Calculated properties

With HSE06, we obtain for CuCsFr3Br3 in Amm2, orthorhombic a unit cell volume of 846.8 Å³ and a number of formula units Z of 2.

With LAK, we obtain for Mg2CaAs2 in P-3m1, trigonal a conventional cell volume (Z = 1) of 117.9 Å³.

With rev-vdW-DF2, we obtain for Ti2SnSe6 in P-31m a unit cell volume of 209.0 Å³ and a number of atoms in the cell of 9.

Calculations on rhombohedral InSe with r²SCAN+D3(BJ) yield a volume of the conventional unit cell (hexagonal axes) of 354.8 Å³ and a number of atoms in the cell of 12.